DFT results

compound & space group & case & functional & remark & result \\
\hline
V2Pd3 & Cmcm & (110) surface, 8.9 Å film & PBEsol & - & N(E) within ~0.2 eV of EF 1.365 states/eV per atom \\
Au₇V & I4/mmm, No. 139 & - & PBEsol & - & N(E) within ~0.2 eV of EF 0.617 states/eV per atom; spin polarization near EF 51.11 %; maximum site-projected spin moment 2.129 μ_B \\
rutile-type ruthenium oxide & - & +3.6% shear strain between [110] and [001] & PBEsol & doubtful: the average over energy may be far from the value at the Fermi level itself, and can even change the other way & N(E) within ~0.2 eV of EF 0.586 states/eV per atom \\
TiGe2 & I4/mmm & - & PBEsol & - & N(E) within ~0.2 eV of EF 0.912 states/eV per atom; Fermi velocity averaged over the Fermi surface 4.255 10⁵ m/s \\
CrTi₄ & I4/m, No. 87 & +3% biaxial strain in the (001) plane, other dimensions held & r²SCAN & - & N(E) within ~0.2 eV of EF 1.270 states/eV per atom; strain energy per atom 22.33 meV atom⁻¹; mean in-plane normal stress in the tension-positive convention 6.932 GPa \\
CaCu5-type Pt₅Sr & - & - & LDA & - & N(E) within ~0.2 eV of EF 0.625 states/eV per atom \\
(001)-oriented Ir₂Ta surface & I4₁/amd, No. 141 & 12.0 Å film & PBEsol & - & N(E) within ~0.2 eV of EF 0.635 states/eV per atom \\
In₃PSb₂ & P3m1, No. 156 & - & LDA & - & N(E) within ~0.2 eV of EF 0.057 states/eV per atom; Voigt–Reuss–Hill shear modulus 24.10 GPa; E_VRH 62.61 GPa; elastic constant C11 87.31 GPa; elastic constant C12 35.87 GPa; elastic constant C13 30.93 GPa \\